Computed values

Crystal, Symmetry, Method, Result
MgTi2FeIr2Al2, P-4m2, r²SCAN, quadrupole coupling size (Ti) 9.63 MHz; highest NQR line (Ti) 1.93 MHz; field gradient Vzz (Fe) -0.17 ×10²¹ V/m²; field gradient's asymmetry (Fe) 0.00; field gradient Vzz (Al) -0.22 ×10²¹ V/m²; field gradient's asymmetry (Al) 0.70
CoLiGe, P4/nmm, r²SCAN, quadrupole coupling size (Co) 6.91 MHz; highest NQR line (Co) 1.48 MHz; field gradient Vzz (Ge) 0.37 ×10²¹ V/m²; field gradient's asymmetry (Ge) 0.00; quadrupole coupling size (Ge) 1.75 MHz; highest NQR line (Ge) 0.292 MHz
In₅Cu₂Sr, Immm, r²SCAN, quadrupole coupling size (Cu) 5.84 MHz; highest NQR line (Cu) 2.94 MHz
GaZn₂AgO₄, I4̄2m, r²SCAN, quadrupole coupling size (O) 2.84 MHz; highest NQR line (O) 0.838 MHz